Calculated properties

the V-W-Mo compound VWMo$_{4}$ (Cmmm) was studied in DFT (r2SCAN), where its zz component of the V electric-field-gradient tensor in its principal axis system equals -0.36 ×10²¹ V/m², its electric field gradient asymmetry η at the vanadium nucleus equals 0.38, its modulus of the vanadium nuclear quadrupole coupling e²Qq/h equals 0.455 MHz, its max. NQR freq. (V) equals 0.096 MHz, its zz component of the W electric-field-gradient tensor in its principal axis system equals -0.90 ×10²¹ V/m² and its electric field gradient asymmetry η at the tungsten nucleus equals 0.71. the Ti-Pt-In-Bi compound Ti$_{2}$Pt$_{2}$InBi (I$\bar{4}$2d) was studied in DFT (r2SCAN), where its zz component of the Ti electric-field-gradient tensor in its principal axis system equals -1.90 ×10²¹ V/m², its electric field gradient asymmetry η at the titanium nucleus equals 0.93, its modulus of the titanium nuclear quadrupole coupling e²Qq/h equals 11.4 MHz, its max. NQR freq. (Ti) equals 2.21 MHz, its zz component of the In electric-field-gradient tensor in its principal axis system equals -1.19 ×10²¹ V/m² and its electric field gradient asymmetry η at the indium nucleus equals 0.00. the Ti-Ta-Mn compound Ti$_{3}$Ta$_{2}$Mn$_{3}$ (Immm) was studied in DFT (r2SCAN), where its zz component of the Ta electric-field-gradient tensor in its principal axis system equals 7.31 ×10²¹ V/m², its electric field gradient asymmetry η at the tantalum nucleus equals 0.90, its modulus of the tantalum nuclear quadrupole coupling e²Qq/h equals 560 MHz and its max. NQR freq. (Ta) equals 110 MHz. silver hafnium fluoride (Ag$_{7}$Hf$_{6}$F$_{31}$) (R$\bar{3}$) was studied in DFT (r2SCAN), where its zz component of the Hf electric-field-gradient tensor in its principal axis system equals 20.1 ×10²¹ V/m², its electric field gradient asymmetry η at the hafnium nucleus equals 0.13, its modulus of the hafnium nuclear quadrupole coupling e²Qq/h equals 1634 MHz and its max. NQR freq. (Hf) equals 350 MHz. MgZn3 (Pmmn) was studied in DFT (r2SCAN), where its zz component of the Mg electric-field-gradient tensor in its principal axis system equals 0.32 ×10²¹ V/m², its electric field gradient asymmetry η at the magnesium nucleus equals 0.52, its modulus of the magnesium nuclear quadrupole coupling e²Qq/h equals 1.55 MHz and its max. NQR freq. (Mg) equals 0.443 MHz. Within DFT (r2SCAN), RuK$_{2}$Cl$_{4}$F$_{2}$ (C2/m) is found to have a zz component of the F electric-field-gradient tensor in its principal axis system of 12.9 ×10²¹ V/m² and an electric field gradient asymmetry η at the fluorine nucleus of 0.09. Within DFT (r2SCAN), Ca4Al6PoO12 (I-43m) is found to have a zz component of the Ca electric-field-gradient tensor in its principal axis system of 2.69 ×10²¹ V/m², an electric field gradient asymmetry η at the calcium nucleus of 0.00, a modulus of the calcium nuclear quadrupole coupling e²Qq/h of 2.65 MHz, a max. NQR freq. (Ca) of 0.568 MHz, a zz component of the Al electric-field-gradient tensor in its principal axis system of 1.14 ×10²¹ V/m² and an electric field gradient asymmetry η at the aluminum nucleus of 0.00. Within DFT (r2SCAN), scandium iron boride (Sc$_{3}$FeB$_{7}$) (Cmcm) is found to have a zz component of the Fe electric-field-gradient tensor in its principal axis system of 0.55 ×10²¹ V/m² and an electric field gradient asymmetry η at the iron nucleus of 0.66. Ag$_{3}$Co(NH$_{3}$)$_{2}$(CN)$_{6}$ (C2/c) was studied in r2SCAN+rVV10, where its zz component of the Co electric-field-gradient tensor in its principal axis system equals -0.93 ×10²¹ V/m², its electric field gradient asymmetry η at the cobalt nucleus equals 0.17, its modulus of the cobalt nuclear quadrupole coupling e²Qq/h equals 9.40 MHz and its max. NQR freq. (Co) equals 2.01 MHz. La$_{6}$N$_{3}$S$_{4}$Cl (Pnma) was studied in DFT (r2SCAN), where its zz component of the Cl electric-field-gradient tensor in its principal axis system equals 2.96 ×10²¹ V/m², its electric field gradient asymmetry η at the chlorine nucleus equals 0.72, its modulus of the chlorine nuclear quadrupole coupling e²Qq/h equals 5.84 MHz and its max. NQR freq. (Cl) equals 3.16 MHz. the Ba-Rh-Ga compound BaRh$_{2}$Ga (R$\bar{3}$m) was studied in DFT (r2SCAN), where its zz component of the Ba electric-field-gradient tensor in its principal axis system equals -16.8 ×10²¹ V/m², its electric field gradient asymmetry η at the barium nucleus equals 0.00, its modulus of the barium nuclear quadrupole coupling e²Qq/h equals 95.9 MHz, its max. NQR freq. (Ba) equals 47.9 MHz, its zz component of the Rh electric-field-gradient tensor in its principal axis system equals 1.28 ×10²¹ V/m² and its electric field gradient asymmetry η at the rhodium nucleus equals 0.00. Ni3SnS4 (C2) was studied in DFT (r2SCAN), where its zz component of the Sn electric-field-gradient tensor in its principal axis system equals 1.06 ×10²¹ V/m² and its electric field gradient asymmetry η at the tin nucleus equals 0.94. RbZnPuF6 (Imma) was studied in r2SCAN+U, where its zz component of the Rb electric-field-gradient tensor in its principal axis system equals -3.91 ×10²¹ V/m², its electric field gradient asymmetry η at the rubidium nucleus equals 0.49, its modulus of the rubidium nuclear quadrupole coupling e²Qq/h equals 12.6 MHz, its max. NQR freq. (Rb) equals 6.55 MHz, its zz component of the Zn electric-field-gradient tensor in its principal axis system equals 6.44 ×10²¹ V/m² and its electric field gradient asymmetry η at the zinc nucleus equals 0.01. C$_{17}$H$_{13}$BrN$_{4}$O$_{2}$ (P$\bar{1}$) was studied in r2SCAN+rVV10, where its zz component of the Br electric-field-gradient tensor in its principal axis system equals 73.7 ×10²¹ V/m², its electric field gradient asymmetry η at the bromine nucleus equals 0.16, its modulus of the bromine nuclear quadrupole coupling e²Qq/h equals 550 MHz and its max. NQR freq. (Br) equals 276 MHz. SrLa2Ag2 (Cmcm) was studied in DFT (r2SCAN), where its zz component of the Sr electric-field-gradient tensor in its principal axis system equals -1.85 ×10²¹ V/m², its electric field gradient asymmetry η at the strontium nucleus equals 0.88, its modulus of the strontium nuclear quadrupole coupling e²Qq/h equals 13.6 MHz and its max. NQR freq. (Sr) equals 2.12 MHz. Within DFT (r2SCAN), Ca2PdPt3Sn4 (P-4m2) is found to have a zz component of the Ca electric-field-gradient tensor in its principal axis system of 0.59 ×10²¹ V/m², an electric field gradient asymmetry η at the calcium nucleus of 0.43, a modulus of the calcium nuclear quadrupole coupling e²Qq/h of 0.578 MHz, a max. NQR freq. (Ca) of 0.121 MHz, a zz component of the Pd electric-field-gradient tensor in its principal axis system of 4.37 ×10²¹ V/m² and an electric field gradient asymmetry η at the palladium nucleus of 0.00.